trigonal Te (P3121) by r2SCAN+rVV10 → cell volume 102.8 Å³, number of atoms in the cell 3, volume per atom 34.25 Å³
Ni2PtAl3 (P4/mmm) by r2SCAN meta-GGA → cell volume 75.78 Å³, number of formula units Z 1
L10 PdZn by r2SCAN meta-GGA → cell volume 27.90 Å³, number of atoms in the cell 2
ordered Cd0.6Zn0.4Se0.8Te0.2 (Cm) by MACE-MPA-0 (machine-learned potential) → cell volume (20 atoms) 572.3 Å³, volume per atom 28.61 Å³
Gd2Ni2In (Cmmm) by r2SCAN meta-GGA → cell volume (Z = 2) 207.2 Å³
ordered Si0.5Ge0.5 (P3m1) by DFT (PBE) → cell volume 131.9 Å³, number of atoms in the cell 6
TiPt2CoSi4 (Pm) by DFT (PBE) → cell volume 117.3 Å³, number of atoms in the cell 8, volume per atom 14.66 Å³
Tb2ReOs3 (P63/mmc) by DFT (PBE) → cell volume (12 atoms) 220.1 Å³
B2 PtAl by r2SCAN meta-GGA → cell volume (2 atoms) 28.81 Å³
Cd2HgZn2S5 (Cm) by DFT (PBEsol) → cell volume 448.7 Å³, number of formula units Z 2
PtPd3Ni2Si3 (Amm2) by DFT-LDA → cell volume (18 atoms) 228.7 Å³, volume per atom 12.70 Å³
Sc2HfIn3 (P4/mmm) by HSE06 hybrid DFT → cell volume 131.6 Å³, number of formula units Z 1
ScInSe2 (P-3m1) by DFT-LDA → cell volume (4 atoms) 94.55 Å³
dipotassium ditelluride (Pbam) by PET-MAD-S 1.6 (machine-learned potential) → cell volume 285.2 Å³, number of atoms in the cell 8, volume per atom 35.65 Å³
Sr2OsO6 (P-3) by r2SCAN+D3(BJ) → cell volume 112.3 Å³, number of formula units Z 1
platinum(II) sulfate (Im-3m) by r2SCAN meta-GGA → cell volume 1473 Å³, number of atoms in the cell 72
Ti2PtAl (I4/mmm) by r2SCAN meta-GGA → cell volume (Z = 4) 253.1 Å³, volume per atom 15.82 Å³
cesium bisulfide (I4/m) by r2SCAN+rVV10 → cell volume 604.6 Å³, number of formula units Z 8
MnGaNbO6 (P4_2nm) by r2SCAN+U → cell volume (18 atoms) 185.8 Å³
Li2TiWO6 (R3) by PW91 → cell volume (hexagonal axes) 326.7 Å³, number of atoms in the cell 30
Ta2W2Nb (I4mm) by r2SCAN meta-GGA → cell volume 170.3 Å³, number of atoms in the cell 10, volume per atom 17.03 Å³
antiperovskite Sc3InN (Pm-3m) by PET-MAD-S 1.6 (machine-learned potential) → cell volume (5 atoms) 88.31 Å³
Cs6Ti7Te14 (R-3) by r2SCAN meta-GGA → cell volume (hexagonal axes) 2762 Å³, number of formula units Z 3
SrLa2Si2S2 (R-3m) by DFT (PBEsol) → cell volume (hexagonal axes) 495.0 Å³, number of atoms in the cell 21